Computed values

## LaAg5 (F-43m)
vdW-DF results
remark: without LO-TO splitting
highest-frequency Γ mode without LO–TO splitting: 215 cm-1

## Ba2Sr2SnS5 (P1), P1 order with 56% unlike pairs
HSE06 results
calculated VBM–CBM gap: 2.36 eV

## theta-TaN
r2SCAN results
rms atomic displacement of tantalum per Cartesian direction at 298 K: 0.037 Å
rms atomic displacement of nitrogen per Cartesian direction at 298 K: 0.054 Å

## 3R-YCuO2
r²SCAN+D3(BJ)-ATM results
orientationally averaged electronic relative permittivity ε_r,∞: 4.647
directionally averaged long-wavelength refractive index: 2.156
refractive index difference n_e − n_o: -0.159

## CaZnP (C2/m), +1% uniaxial strain along [010]
PBEsol results
ΔE vs. the undeformed cell: 0.467 meV atom⁻¹
uniaxial stress (tension positive): 0.717 GPa

## BaAl2Ge2O8 (C2/c)
r²SCAN + SOC results
hole-band spin splitting: 0.00 meV
valence-band spin-splitting coefficient α: 0.00 eV Å
CB spin splitting: 0.00 meV
spin-splitting coefficient α for conduction electrons: 0.00 eV Å

## intermetallic Ca2InSn (#123)
r2SCAN results
Im ε_inter at ħω = 0.5 eV: 38
Im ε_inter at ħω = 0.75 eV: 24
Im ε_inter at ħω = 1 eV: 21
Im ε_inter at ħω = 1.25 eV: 23
Im ε_inter at ħω = 1.5 eV: 16
Im ε_inter at ħω = 2 eV: 8.8

## Ca2Ir2GaGe3 (calcium iridium gallium germanide) (#8)
r2SCAN results
N(E_F) including spin-orbit coupling: 0.38 per eV per atom

## intermetallic MgAg3Zn (#15)
r2SCAN results
ρ × λ (worst axis): 13.1 ×10⁻¹⁶ Ω m²

## Mg3Au4Zn (P4/mmm)
r2SCAN results
Bader partial charge averaged over Mg sites: 1.62 e
Bader partial charge averaged over Au sites: -1.36 e
Bader partial charge averaged over Zn sites: 0.56 e

## PrMnSi2 (praseodymium manganese silicide) (#63)
r2SCAN results
mean atomic volume: 18.9 Å^3/atom

## intermetallic Sc2Zn15Al2 (#166)
r2SCAN results
formation enthalpy: -0.21 eV/atom

## Al4SiC4 (P63mc), Si 2p3/2 core level
HSE06 results
VBM-referenced binding energy (BE): 99.50 eV

## CoPt3 (I4/mmm), (100) surface, 3.8 Å film
PBEsol results
magnetic moment per atom: 0.81 Bohr magnetons per atom

## LiZn(CO3)(OH) (#31), Zn_i center
r²SCAN with HSE06 band edges results
remark: further charges may be stable
(+2/0) CTL above the VBM: 3.55 eV
(+2/0) CTL below the CBM: 2.37 eV
(0/-2) CTL above the VBM: 5.11 eV
(0/-2) CTL below the CBM: 0.81 eV

## Na4CdAs2 (sodium cadmium arsenide) (#166)
LAK results
hole effective mass (harmonic mean over directions): 0.772 m0

## Pr2O2Se (#164)
r2SCAN results
rms atomic displacement of praseodymium per Cartesian direction at 0 K: 0.032 Å
rms atomic displacement of oxygen per Cartesian direction at 0 K: 0.056 Å
rms atomic displacement of selenium per Cartesian direction at 0 K: 0.040 Å

## C8H12O5 (#2)
r²SCAN+rVV10 results
m_e*: 7.70 m0

## Mg3ZnTe4 (magnesium zinc telluride) (#215), F_Te center
HSE06 results
(+1/-1) CTL above the VBM: 2.09 eV
(+1/-1) CTL below the CBM: 0.73 eV

## cubic ZnSe(100)/orthorhombic SrBi2Ta2O9(100)
r²SCAN+rVV10 results
minimum distance across the interface d_min: 1.99 Å
interface dipole Δ: 0.96 eV

## BaY4Ga5 (Pmma)
r²SCAN+rVV10 results
formation enthalpy: -0.69 eV/atom

## α-Rh2As, (110) slab, top layer Rh2As, then Rh2As
r2SCAN results
work function: 4.73 eV

## Na6Mg2(CO3)4(SO4) (#203)
r2SCAN results
second-order elastic constant C11: 112 GPa
second-order elastic constant C12: 39.2 GPa
second-order elastic constant C44: 39.5 GPa

## LiNbO3-type PbZnO3 (R3c), holes
HSE06 + SOC results
maximum S²σ/τ at 300 K: 25 ×10¹⁰ W/(m K² s)
maximum S²σ/τ at 600 K: 36 ×10¹⁰ W/(m K² s)
maximum S²σ/τ at 900 K: 39 ×10¹⁰ W/(m K² s)

## YCo2Si2 (yttrium cobalt silicide) (#139)
r2SCAN results
mean atomic volume: 14.4 Å^3/atom

## FrTl5Cl6 (francium thallium chloride) (#12)
r²SCAN+rVV10 results
electron effective mass at 9° from the c axis: 0.54 m0
effective mass of electrons at an angle of 9° to the normal of the (100) plane: 0.68 m0
conduction-band effective mass along b: 0.71 m0

## a-Al2O3 covered by crystalline MoTa, with 7 O/nm² at the interface
r²SCAN with HSE06 band edges results
remark: a learned potential made the glass; doubtful
p-type SBH: 3.58 eV

## Tl on Cd2SeTe(110)
r²SCAN with HSE06 band edges results
remark: this method failed a lab check: a barrier's change between two contacts on one III–V crystal; this method failed a lab check: a barrier's change between two nitrides or other such compounds on Si or Ge
n-type SBH: -0.0186 eV
p-type SBH: 1.12 eV

## Zr4AuC2S (#187)
r2SCAN results
site-projected magnetic moment of Au: 0.07 μ_B

## intermetallic Mg3Rh2 (#139)
r2SCAN results
shortest Mg–Rh distance: 2.62 Å

## Sr3O(OH)4 (#164)
r²SCAN+rVV10 results
E above hull: 40 meV atom⁻¹
cohesive energy: 4.60 eV/atom
density ρ: 3.56 g cm⁻³

## C10H17N3PbS2 (#2)
r²SCAN+rVV10 results
splitting of the top two valence bands: 0.05 eV